- L10 MnPt(001)/cubic CdS(110) interface: r2SCAN+rVV10 smallest cross-interface atomic separation 2.41 Å, interface dipole (ID) -0.06 eV
- C49 ZrSi<sub>2</sub>(010)/rosiaite-type PbSb<sub>2</sub>O<sub>6</sub>(10-12) interface: r2SCAN+rVV10 smallest cross-interface atomic separation 2.04 Å, interface dipole (ID) -0.22 eV
- L12 Ni<sub>3</sub>Si(100)/cubic SnTe(100) interface: r2SCAN+rVV10 smallest cross-interface atomic separation 2.48 Å, interface dipole (ID) 0.815 eV
- cubic LaPd<sub>3</sub>(100)/SnSe(010) [Cmcm] interface: r2SCAN+rVV10 smallest cross-interface atomic separation 2.67 Å, interface dipole (ID) 1.01 eV
- α-Al(111)/trigonal ZrS<sub>2</sub>(0001) interface: r2SCAN+rVV10 smallest cross-interface atomic separation 2.49 Å, interface dipole (ID) -1.29 eV
- Pm-3m ThRh3(100) on Pm-3m TlCl(110): r2SCAN+rVV10 smallest cross-interface atomic separation 2.41 Å, interface dipole (ID) 0.573 eV
- hexagonal MgB<sub>2</sub>(10-10)/tetragonal PtS(100) interface: r2SCAN+rVV10 smallest cross-interface atomic separation 1.89 Å, interface dipole (ID) 0.36 eV
- bcc Nb(110)/tetragonal CsAgO(101) interface: r2SCAN+rVV10 smallest cross-interface atomic separation 2.02 Å, interface dipole (ID) 3.45 eV
- cubic Sc<sub>4</sub>C<sub>3</sub>(100)/tetragonal ZnP<sub>2</sub>(001) interface: r2SCAN+rVV10 smallest cross-interface atomic separation 1.75 Å
- Pnma NiSi(001) on Pnma Ca2SiO4(100): r2SCAN+rVV10 smallest cross-interface atomic separation 1.83 Å, interface dipole (ID) 3.76 eV
- cubic ScAl<sub>3</sub>(100)/tetragonal HfO<sub>2</sub>(001) interface: r2SCAN+rVV10 smallest cross-interface atomic separation 1.81 Å, interface dipole (ID) 0.14 eV
- orthorhombic Pd<sub>3</sub>S(110)/tetragonal AgInS<sub>2</sub>(101) interface: r2SCAN+rVV10 smallest cross-interface atomic separation 2.29 Å, interface dipole (ID) -0.43 eV
- tetragonal WB(001)/cubic MgSe<sub>2</sub>(100) interface: r2SCAN+rVV10 smallest cross-interface atomic separation 2.09 Å, interface dipole (ID) -0.36 eV
- I4/mmm In(001) on P42/mnm MgF2(100): r2SCAN+rVV10 smallest cross-interface atomic separation 2.90 Å, interface dipole (ID) 0.10 eV
- rhombohedral Bi<sub>2</sub>Te<sub>3</sub>(0001)/rhombohedral B(10-11) interface: r2SCAN+rVV10 smallest cross-interface atomic separation 2.21 Å
- orthorhombic Ir<sub>2</sub>Si(001)/rhombohedral Bi<sub>2</sub>Se<sub>3</sub>(0001) interface: r2SCAN+rVV10 smallest cross-interface atomic separation 2.39 Å, interface dipole (ID) 0.0565 eV